Simulation summary

Nb₂W₃ (I4/mmm, No. 139) by DFT-r2SCAN -> min. optical phonon freq. at Γ (imag. as negative) 104.7 cm-1
LiO₂Y (Pnma, No. 62) by an optimally tuned hybrid with spin-orbit coupling -> computed VBM–CBM gap 7.45 eV
ordered In₀.₅Ga₀.₅Se (R3m, No. 160), 2D sheet, 4 layers thick by PBE+D3(BJ) -> cleavage energy Ecl 0.33 J m⁻²
ordered Hf₀.₂₅Zr₀.₇₅N (P4/mmm, No. 123) by DFT-PBEsol -> elastic stiffness c33 596.8 GPa, elastic stiffness c44 127.0 GPa, Poisson's ratio (Hill) 0.248, longitudinal wave velocity of the polycrystalline aggregate 7.397 km/s, polycrystalline transverse sound velocity 4.280 km/s, elastic Debye temperature θD 623.1 K
AsN₂Th₂ (C2/m, No. 12) by DFT-r2SCAN -> cell volume per atom 22.1 Å^3/atom
AcO₄Pa (P4/mmm, No. 123) by DFT-r2SCAN -> calculated density 9.81 g/cm3, E_coh per atom 7.42 eV per atom
CuGe₂La (Cmcm, No. 63), (001) surface plane by DFT-r2SCAN -> surface formation energy 0.98 J m⁻²
Os(0001) surface under +1.5% strain at 250 °C and 10000 Pa by RPBE -> lowest swap energy with the first subsurface layer 0.00 eV, barrier for the reaction of atomic oxygen with atomic hydrogen 1.67 eV, energy barrier for the OH + H reaction 0.84 eV
C₂Zn (P-3m1, No. 164) by DFT (LDA) -> calculated density 4.61 g/cm3, electronic DOS g(EF) 0.08 per eV per atom
Co₉H₂Ni (R-3m, No. 166) by DFT-r2SCAN (remark: the magnetic order is undecided) -> maximum local magnetic moment 1.98 μB, magnetisation μ0M 1.69 T, magnitude of the spin polarization at the Fermi level 54 %, energy of the lowest non-ferromagnetic order relative to the ferromagnetic state 4 meV per magnetic atom
B2 CuZn, under biaxial strain of +2% in the (111) plane by DFT-PBEsol -> resistivity–mean free path product in the basal plane 7.140 10⁻¹⁶ Ω m², (ρλ)_c 7.035 10⁻¹⁶ Ω m², total energy per atom referenced to zero strain 8.011 meV atom⁻¹, avg. in-plane stress (+ = tension) 5.286 GPa
GaPtU (P-62m, No. 189) by DFT-r2SCAN -> energy release (−ΔE) for reaction with water ice 2.44 eV per molecule
BCo₂Fe (Cmcm, No. 63) by DFT-PBE -> maximum local magnetic moment 2.35 μB, magnetisation μ0M 1.43 T, magnitude of the spin polarization at the Fermi level 55 %, energy of the lowest non-ferromagnetic order relative to the ferromagnetic state 49 meV per magnetic atom
AgAl₃ (Pm-3m, No. 221) by DFT-PBEsol -> K0 91 GPa
rocksalt LaP by WC -> mean density of states in a window of roughly ±0.4 eV centred on EF 0.217 states/eV per atom
La₂Lu₂Ni₃O₉ (C2/m, No. 12) by DFT-r2SCAN -> ΔHf -2.68 eV per atom